We ran DFT-LDA on SnSc3C (space group Pm-3m) and found that its cell volume is 87.67 Å³, its number of formula units Z is 1 and its volume per atom is 17.53 Å³.

We ran r2SCAN+rVV10 on ZnGeSb2 (space group Pmma) and found that its cell volume (Z = 2) is 224.4 Å³ and its volume per atom is 28.05 Å³.

When BiTe (space group Fm-3m) is calculated with r2SCAN+SOC, the cell volume is 278.9 Å³ and the number of atoms in the cell is 8.

We ran DFT (PBE) on Rh3SrB2 (space group P6/mmm) and found that its cell volume is 82.14 Å³ and its number of formula units Z is 1.

When YBa3N3 (space group P2_1/m) is calculated with r2SCAN meta-GGA, the cell volume is 329.1 Å³, the number of atoms in the cell is 14 and the volume per atom is 23.51 Å³.

When MoW2 (space group P4/mmm) is calculated with DFT (PBEsol), the cell volume is 93.37 Å³ and the number of atoms in the cell is 6.

When ReRb2Br6 (space group Fm-3m) is calculated with r2SCAN meta-GGA (remark: not the ground state), the cell volume is 1189 Å³ and the number of formula units Z is 4.

We ran MACE-MPA-0 (machine-learned potential) on MoTaV2P4 (space group P-6m2) and found that its cell volume (Z = 2) is 226.5 Å³.

When CsClF6 (space group R-3) is calculated with HSE06 hybrid DFT, the cell volume (hexagonal axes, Z = 3) is 438.7 Å³ and the volume per atom is 18.28 Å³.

When CuNiZr4 (space group P4/mmm) is calculated with r2SCAN meta-GGA, the cell volume is 113.4 Å³ and the number of atoms in the cell is 6.

We ran DFT-LDA on Sr2AlAsO6 (space group Fm-3m) and found that its cell volume is 422.6 Å³ and its number of atoms in the cell is 40.

When Ge3Si2C (space group I-4m2) is calculated with DFT (PBE), the cell volume (Z = 2) is 223.4 Å³.

We ran vdW-DF-cx on Cu3IrSc4 (space group P4/mmm) and found that its cell volume is 131.2 Å³ and its number of formula units Z is 1.

We ran PET-OMat-S (machine-learned potential) on skutterudite NiSb3 and found that its cell volume is 787.7 Å³ and its number of formula units Z is 8.

We ran HSE06 hybrid DFT on Pb2Nb2O3(SeO3)4 (space group C2/c) and found that its cell volume is 1472 Å³ and its number of formula units Z is 4.

When PtPd2Mg2Na (space group P-3m1) is calculated with r2SCAN meta-GGA, the cell volume (Z = 1) is 96.06 Å³ and the volume per atom is 16.01 Å³.

We ran DFT (PBEsol) on Pd2Ni2SiGe3 (space group Pm) and found that its cell volume is 113.8 Å³ and its number of formula units Z is 1.

We ran PBE+D3(BJ) on SnTiS4 (space group P2/m) and found that its cell volume is 123.0 Å³, its number of formula units Z is 1 and its volume per atom is 20.50 Å³.

When PtTaZr (space group P4/nmm) is calculated with HSE06 hybrid DFT, the cell volume is 113.9 Å³ and the number of formula units Z is 2.

We ran r2SCAN meta-GGA on CaYIr2Ga (space group Imm2) and found that its cell volume (10 atoms) is 201.6 Å³.

When Hf2Te3Se5 (space group Pm) is calculated with HSE06 hybrid DFT, the cell volume (10 atoms) is 273.7 Å³ and the volume per atom is 27.37 Å³.

When AlGa3P2Sb2 (space group Pmm2) is calculated with DFT (PBEsol), the cell volume (8 atoms) is 193.7 Å³ and the volume per atom is 24.21 Å³.

We ran SevenNet-l3i5 (machine-learned potential) on GaAlInBP4 (space group Pm) and found that its cell volume is 155.4 Å³, its number of atoms in the cell is 8 and its volume per atom is 19.42 Å³.

We ran r2SCAN+rVV10 on FeGa2S4 (space group I-4) and found that its cell volume is 290.5 Å³, its number of atoms in the cell is 14 and its volume per atom is 20.75 Å³.